Calculated properties

According to GLLB-SC, Cd6Pb2S7Se (P3m1) has a calculated energy band gap of 2.19 eV. According to r²SCAN, sodium pentafluoroantimonate (P2_12_12_1) has a max. e31,f (clamped film) of 0.11 C/m² and a highest figure of merit for piezoelectric energy harvesting of 0.19 GPa. At the SevenNet-0 (machine-learned potential) level, AlPdNb (P6_3/mmc) shows a second-order elastic constant C44 of 33.56 GPa, a Voigt-Reuss-Hill Poisson ratio ν_VRH of 0.394, an aggregate compressional wave velocity V_P of 5.493 km s⁻¹, a speed of sound (shear waves, polycrystal) of 2.299 km s⁻¹ and an elastic Debye temperature θ_D of 306.4 K. At the r²SCAN level, Au8V (I4/mmm) shows an electronic density of states at the Fermi level N(E_F) of 0.50 per eV per atom.